| compound | symmetry | theory | result |
|---|---|---|---|
| wurtzite LaN | - | PBE | cell volume V 88.44 Å³; number of atoms in the cell 4; volume per atom 22.11 Å³ |
| Nb2GeC MAX phase | P63/mmc | r2SCAN | unit-cell volume 114.9 Å³; number of formula units Z 2 |
| WC-type NbN | - | PBEsol | cell volume 21.28 Å³; number of formula units Z 1 |
| cubic Ti2Co | Fm-3m | PBE | unit cell volume 194.8 Å³; number of atoms in the cell 12 |